DFT results

We ran r2SCAN+rVV10 on Pd2Si(10-10) deposited on PbS(100) and found that its smallest cross-interface atomic separation is 2.32 angstrom.

We ran r2SCAN+rVV10 on cubic C(100) deposited on Cu2ZnGeSe4(001) and found that its smallest cross-interface atomic separation is 1.91 angstrom.

When ZrN(100) deposited on LaP(100) is calculated with r2SCAN+rVV10, the smallest cross-interface atomic separation is 2.72 angstrom and the interfacial dipole is -1.30 eV.

When Pm-3n Nb3Te(110) on Fd-3m La2Hf2O7(110) is calculated with r2SCAN+rVV10, the smallest cross-interface atomic separation is 1.99 angstrom and the interfacial dipole is 1.40 eV.